Task: estimate the r2SCAN result for IrPd2Ta (space group Amm2) (remark: metallic, and in good metals electrons carry most of the heat).
Answer: bulk/shear modulus ratio 2.48, compressional wave velocity 5.02 km/s, v_t 2.57 km/s, v_m 2.88 km/s, Debye temperature (Θ_D) 347 K and amorphous limit of the lattice thermal conductivity 0.93 W/m·K

Q: What does HSE06 give for C22H16Cl4CuS18 (space group P-1)?
A: The magnitude of the largest Cu magnetic moment within atomic spheres is 0.63 Bohr magnetons.

Q: What does r2SCAN+U give for Ba3Fe2O7 (space group I4/mmm) (remark: metallic, and in good metals electrons carry most of the heat)?
A: The bulk/shear modulus ratio is 1.98, the compressional wave velocity is 5.52 km/s, the v_t is 3.03 km/s, the v_m is 3.38 km/s, the Debye temperature (Θ_D) is 418 K and the amorphous limit of the lattice thermal conductivity is 1.1 W/m·K.

Task: estimate the r2SCAN result for ordered BaGe0.5Si0.5 (space group Amm2).
Answer: formation energy -0.61 eV atom⁻¹

Task: estimate the r2SCAN result for AgAu3Mg4 (space group R-3m).
Answer: bulk elastic modulus 86 GPa

Q: What does r2SCAN+rVV10 give for AgLaSn2Te4 (space group P2/m)?
A: The mean atoms-in-molecules (AIM) basin volume for Ag is 22.7 Å3, the mean atoms-in-molecules (AIM) basin volume for La is 23.6 Å3, the mean atoms-in-molecules (AIM) basin volume for Sn is 25.6 Å3 and the mean atoms-in-molecules (AIM) basin volume for Te is 39.2 Å3.

Task: estimate the PBEsol result for Ca4Mg2As2BiSb (space group Cm) (-0.5% uniaxial strain along [001]).
Answer: calculated minimum direct energy gap 0.961 eV

Q: What does r2SCAN give for Pd3Si2Sr2 (space group C2/m)?
A: The L* value is 72, the redness (a*) is 2, the color parameter b* is 5 and the colour coordinate C* (CIELAB) is 6.

Q: What does HSE06 + spin-orbit coupling give for hole transport in ordered Cd0.5Zn0.5O (space group Pmn21)?
A: The Seebeck coefficient α for a doping density of 1e+18/cm³ at 900 K is 805 uV/K, the Seebeck coefficient α for a doping density of 1e+19/cm³ at 900 K is 608 uV/K, the Seebeck coefficient α for a doping density of 1e+20/cm³ at 900 K is 410 uV/K and the Seebeck coefficient α for a doping density of 1e+21/cm³ at 900 K is 218 uV/K.

Task: estimate the r2SCAN with HSE06 band edges result for a Li-on-Ca substitution in Al2CaO6Si (space group Cc) (at the defect's most favorable μ limit) (remark: further charges may be stable).
Answer: defect formation energy ΔH_D,q (q = +1, E_F = E_V) 1.71 eV, defect formation energy ΔH_D,q (q = 0, E_F = E_V) 1.45 eV and defect formation energy ΔH_D,q (q = -1, E_F = E_V) 3.45 eV

Task: estimate the r2SCAN+rVV10 result for AlGaSe3 (space group P-3m1).
Answer: theoretical density 4.76 g/cm³ and cohesive energy per atom 3.79 eV atom⁻¹

Task: estimate the r2SCAN result for AlNi6Ta (space group P4/mmm).
Answer: softest optical mode frequency at q = 0 (negative if unstable) 144.2 1/cm

Task: estimate the r2SCAN+rVV10 result for MoNF3 (space group P-1).
Answer: hole mass 3° off [1−1−1] 2.5 mₑ and hole mass 10° off [11−1] 3.9 mₑ

Task: estimate the r2SCAN result for BaIrRhSi2 (space group I-4m2).
Answer: electric field gradient V_zz at Si 1.40 ×10²¹ V/m² and EFG asymmetry parameter η at the Si site 0.72

Q: What does r2SCAN + spin-orbit coupling give for ordered Hg0.5Cd0.5Te (space group Cm) (remark: The undoped crystal's own electrons and holes change the coefficient by 10 μV/K or more up to 10¹⁸ per cm³ at 300 K, up to 10¹⁹ at 600 K and up to 10¹⁹ at 900 K, and the second set's often at heavier doping and lower temperature too. Those values, of which some even have their sign reversed, hang on the gap, and on giving electrons and holes the same relaxation time. r2SCAN usually makes a gap too narrow. HSE06 gives these bands a gap of 0.46 eV)?
A: The smallest principal value of intrinsic σ/τ at 300 K is 0.12 ×10¹⁸ per Ω m s, the smallest principal value of intrinsic σ/τ at 600 K is 0.60 ×10¹⁸ per Ω m s and the smallest principal value of intrinsic σ/τ at 900 K is 1.3 ×10¹⁸ per Ω m s.

Q: What does r2SCAN+U give for ferrobustamite (Ca5FeO18Si6)?
A: The net magnetization is 0.13 μ_B/atom.